Simulation summary

* BeZnHg3Te5 (Pm): PBEsol average volume per atom 30.7 Å³/atom